DFT results

| Crystal | Space group | Case | Method | Remark | Average DOS within approximately ±0.2 eV of the Fermi level [states/eV per atom] | Average band velocity magnitude at E_F [10⁵ m/s] |
|---|---|---|---|---|---|---|
| Sb2InSn | P4/mmm | under biaxial strain of -1% in the (001) plane | optB88-vdW | doubtful: the k-mesh, or the interpolation on it, may be too coarse | 0.603 | 7.658 |